Within SCAN+rVV10, NbW2Mo (Immm) is found to have a cell volume V (8 atoms) of 128.3 Å³. InHf4N3 (R3m) was studied in DFT-r2SCAN, where its cell volume V (hexagonal axes, 24 atoms) equals 339.4 Å³ and its volume per atom equals 14.14 Å³. Within r2SCAN+rVV10, NbReO6 (R3) is found to have a cell volume V (hexagonal axes) of 312.2 Å³, a number of atoms in the cell of 24 and a volume per atom of 13.01 Å³. GeSiN2O (Cm) was studied in DFT-PBEsol, where its cell volume V (20 atoms) equals 258.6 Å³. Within DFT-r2SCAN, MgSc2Ir (P4/mmm) is found to have a cell volume V (Z = 1) of 81.63 Å³. CrVS2Se2 (P3m1) was studied in optB88-vdW, where its cell volume V equals 112.9 Å³ and its number of formula units Z equals 1. NbRu4Al3 (Cmmm) was studied in PET-MAD-S 1.6 (machine-learned potential), where its cell volume V (Z = 2) equals 223.2 Å³. Within r2SCAN0, germanium is found to have a cell volume V (8 atoms) of 179.3 Å³. Pa2GeS6 (Pnnm) was studied in r2SCAN+rVV10, where its cell volume V equals 457.4 Å³ and its number of formula units Z equals 2. Mn2PtPd5 (P4/mmm) was studied in DFT-PBEsol, where its cell volume V equals 114.6 Å³ and its number of atoms in the cell equals 8. Within BEEF-vdW, CuRhPt4Al6 (I4/mmm) is found to have a cell volume V (Z = 2) of 352.2 Å³. Within DFT-PBEsol, Be4CdSSe4 (Imm2) is found to have a cell volume V of 364.2 Å³ and a number of atoms in the cell of 20. Cu3Au-type Nb3Si was studied in DFT-PBE, where its cell volume V (Z = 1) equals 67.31 Å³. BaCaLa2Rh (P4/mmm) was studied in optB88-vdW, where its cell volume V equals 186.0 Å³, its number of atoms in the cell equals 5 and its volume per atom equals 37.20 Å³. Co3Pt4Sb (I4/mmm) was studied in DFT-r2SCAN, where its cell volume V (16 atoms) equals 233.8 Å³. Within r2SCAN+U, Ac2FeAlO6 (R-3) is found to have a cell volume V (hexagonal axes) of 362.7 Å³ and a number of formula units Z of 3.